C14H14N4O6 in P-1 / PET-MAD-S 1.6+D3(BJ) (machine-learned potential) / unit cell volume (38 atoms) 331.7 Å³
Zn5HgS3Te3 in P3m1 / GGA-PBEsol / cell volume V 294.3 Å³ / number of formula units Z 1
aluminium nitride / GGA-PBE / unit cell volume (Z = 2) 42.50 Å³
ZnIn2GeAs4 in I-42m / PBEsol0 / conventional cell volume (16 atoms) 393.6 Å³
ZnCdTaN3 in C2/m / r²SCAN / volume of the unit cell (24 atoms) 278.8 Å³ / volume per atom 11.61 Å³
Sc4Sb2PS in Cmmm / HSE / unit-cell volume (16 atoms) 351.1 Å³
CaSrNF in R3m / PET-MAD-S 1.6 (machine-learned potential) / volume of the conventional unit cell (hexagonal axes, Z = 3) 206.4 Å³
Nb2W3Mo4 in P-3m1 / GGA-PBEsol / unit cell volume 142.8 Å³ / number of atoms in the cell 9 / volume per atom 15.86 Å³
IrO2 in P42/mnm / GGA-PBE / cell volume V (Z = 2) 65.11 Å³ / volume per atom 10.85 Å³
6H-BN in P63mc / r2SCAN+rVV10 / unit-cell volume 70.44 Å³ / number of atoms in the cell 12
LiSc2NbC2 in P6_3/mmc / r²SCAN / unit cell volume 193.7 Å³ / number of atoms in the cell 12
Bi2MnO6 in P312 / r2SCAN+U / unit cell volume (9 atoms) 119.6 Å³
VPtSSe3 in Cm / r2SCAN+D3(BJ) / unit cell volume 489.0 Å³ / number of atoms in the cell 24
GaRhO3 in R-3 / r²SCAN / unit-cell volume (hexagonal axes, Z = 6) 305.7 Å³
Si2N2Te in Cmc2_1 / r²SCAN / volume of the unit cell (20 atoms) 325.2 Å³
YPt3Be2 in P6/mmm / r²SCAN / volume of the unit cell (6 atoms) 89.28 Å³
Co in Fm-3m / GGA-PBEsol / cell volume V 41.84 Å³ / number of atoms in the cell 4 / volume per atom 10.46 Å³
Ca4TaNbAs6 in C2 / optB88-vdW / cell volume 683.9 Å³ / number of formula units Z 2 / volume per atom 28.49 Å³
YSc2Ge in Pnma / r²SCAN / unit cell volume 1141 Å³ / number of formula units Z 12
Heusler Pd2TiIn / r²SCAN / unit cell volume (Z = 4) 262.7 Å³
Y2Zr2Ir4AlGa in C222 / r²SCAN / volume of the conventional unit cell (20 atoms) 396.3 Å³
Sn2TaSe3Te3 in P3m1 / PBE+D3(BJ) / volume of the unit cell 234.9 Å³ / number of formula units Z 1 / volume per atom 26.10 Å³
TiIr4Al5 in P4/mmm / MACE-MPA-0 (machine-learned potential) / cell volume 141.4 Å³ / number of atoms in the cell 10
Cs2CoAsI in Ima2 / PET-OMat-S (machine-learned potential) / conventional cell volume (Z = 4) 802.8 Å³